Computed values

When Pd6AlSb (P4/mmm, no. 123) is calculated with r²SCAN, the modulus of elasticity in shear is 63.2 GPa, the Young's modulus (Y) is 169 GPa, the Poisson's ratio is 0.34, the density is 10.6 g/cc, the B is 173 GPa and the universal anisotropy is 0.30.

We ran PBEsol on half-Heusler ScPtSb (F-43m) and found that its modulus of elasticity in shear is 59 GPa and its Young's modulus (Y) is 153 GPa.